Calculated properties

PBE+U run on Gd2Ta2O7Cl2 in C2/m finished: average volume per atom = 14.7 Å³ per atom
DFT-PBEsol run on GaAl3N4 in P3m1 finished: harmonic average of the effective mass of holes over crystal directions = 0.710 m₀